First-principles data

CsSrFe3O6 (P21, no. 4); r2SCAN+U; cell volume per atom 18 Å³ per atom
PrPtF7 (P21/c, no. 14); DFT-r2SCAN; average electron effective mass 12.00 mₑ